Crystal & Symmetry & Functional & Result \\
\hline
Ca$_3$Ir$_3$Ge$_8$ & C2/m & r2SCAN & free-carrier plasma frequency 2.55 eV; root mean square (RMS) electron velocity on the Fermi surface 4.02 ×10⁵ m/s; ρ$_{0λ}$ product 32.4 ×10⁻¹⁶ Ω m²; lowest Drude plasma frequency 2.22 eV; largest principal plasma frequency 2.89 eV; electrical resistivity times electron mean free path (ρ·λ) for transport along the best axis 25.8 ×10⁻¹⁶ Ω m² \\
BaAgAl2Sn & I4mm & r2SCAN & free-carrier plasma frequency 3.91 eV; root mean square (RMS) electron velocity on the Fermi surface 7.27 ×10⁵ m/s; ρ$_{0λ}$ product 25.3 ×10⁻¹⁶ Ω m²; lowest Drude plasma frequency 1.64 eV; largest principal plasma frequency 4.65 eV; electrical resistivity times electron mean free path (ρ·λ) for transport along the best axis 18.1 ×10⁻¹⁶ Ω m² \\
BaCu2SnGe & P4/nmm & r2SCAN & free-carrier plasma frequency 5.09 eV; root mean square (RMS) electron velocity on the Fermi surface 6.79 ×10⁵ m/s; ρ$_{0λ}$ product 13.4 ×10⁻¹⁶ Ω m²; lowest Drude plasma frequency 4.01 eV; largest principal plasma frequency 5.55 eV; electrical resistivity times electron mean free path (ρ·λ) for transport along the best axis 11.4 ×10⁻¹⁶ Ω m² \\
Pd$_3$AuBi$_6$Sb$_2$ & R$\bar{3}$ & r2SCAN+rVV10 & free-carrier plasma frequency 3.75 eV; root mean square (RMS) electron velocity on the Fermi surface 5.87 ×10⁵ m/s; ρ$_{0λ}$ product 22.0 ×10⁻¹⁶ Ω m²; lowest Drude plasma frequency 3.62 eV; largest principal plasma frequency 3.99 eV; electrical resistivity times electron mean free path (ρ·λ) for transport along the best axis 20.2 ×10⁻¹⁶ Ω m² \\
CaLa$_5$S$_6$ & C2/m & r2SCAN+rVV10 & free-carrier plasma frequency 3.98 eV; root mean square (RMS) electron velocity on the Fermi surface 5.82 ×10⁵ m/s; ρ$_{0λ}$ product 18.9 ×10⁻¹⁶ Ω m²; lowest Drude plasma frequency 3.79 eV; largest principal plasma frequency 4.22 eV; electrical resistivity times electron mean free path (ρ·λ) for transport along the best axis 17.1 ×10⁻¹⁶ Ω m² \\
HfFePt$_2$ & I4/mmm & r2SCAN & free-carrier plasma frequency 5.08 eV; root mean square (RMS) electron velocity on the Fermi surface 5.90 ×10⁵ m/s; ρ$_{0λ}$ product 12.3 ×10⁻¹⁶ Ω m²; lowest Drude plasma frequency 4.49 eV; largest principal plasma frequency 6.09 eV; electrical resistivity times electron mean free path (ρ·λ) for transport along the best axis 9.29 ×10⁻¹⁶ Ω m² \\
Ca$_3$IrSn$_3$ & C2/m & r2SCAN & free-carrier plasma frequency 2.87 eV; root mean square (RMS) electron velocity on the Fermi surface 4.18 ×10⁵ m/s; ρ$_{0λ}$ product 28.5 ×10⁻¹⁶ Ω m²; lowest Drude plasma frequency 1.50 eV; largest principal plasma frequency 4.31 eV; electrical resistivity times electron mean free path (ρ·λ) for transport along the best axis 13.1 ×10⁻¹⁶ Ω m² \\
Mg$_4$Rh$_7$As$_6$ & Im$\bar{3}$m & r2SCAN & free-carrier plasma frequency 2.50 eV; root mean square (RMS) electron velocity on the Fermi surface 3.29 ×10⁵ m/s; ρ$_{0λ}$ product 28.3 ×10⁻¹⁶ Ω m² \\
Ti$_2$PdAu & P4/mmm & r2SCAN & free-carrier plasma frequency 4.94 eV; root mean square (RMS) electron velocity on the Fermi surface 4.34 ×10⁵ m/s; ρ$_{0λ}$ product 9.28 ×10⁻¹⁶ Ω m²; lowest Drude plasma frequency 4.86 eV; largest principal plasma frequency 5.08 eV; electrical resistivity times electron mean free path (ρ·λ) for transport along the best axis 9.26 ×10⁻¹⁶ Ω m² \\
La7AsBr12 & R-3 & r2SCAN+rVV10 & free-carrier plasma frequency 0.61 eV; root mean square (RMS) electron velocity on the Fermi surface 1.44 ×10⁵ m/s; ρ$_{0λ}$ product 211 ×10⁻¹⁶ Ω m²; lowest Drude plasma frequency 0.45 eV; largest principal plasma frequency 0.85 eV; electrical resistivity times electron mean free path (ρ·λ) for transport along the best axis 117 ×10⁻¹⁶ Ω m² \\
Hf$_3$N & P6$_3$22 & r2SCAN & free-carrier plasma frequency 2.03 eV; root mean square (RMS) electron velocity on the Fermi surface 3.51 ×10⁵ m/s; ρ$_{0λ}$ product 43.4 ×10⁻¹⁶ Ω m²; lowest Drude plasma frequency 1.44 eV; largest principal plasma frequency 2.88 eV; electrical resistivity times electron mean free path (ρ·λ) for transport along the best axis 22.2 ×10⁻¹⁶ Ω m² \\
Mg2Cu2Al & Immm & r2SCAN & free-carrier plasma frequency 6.53 eV; root mean square (RMS) electron velocity on the Fermi surface 9.48 ×10⁵ m/s; ρ$_{0λ}$ product 11.7 ×10⁻¹⁶ Ω m²; lowest Drude plasma frequency 4.99 eV; largest principal plasma frequency 7.79 eV; electrical resistivity times electron mean free path (ρ·λ) for transport along the best axis 8.71 ×10⁻¹⁶ Ω m² \\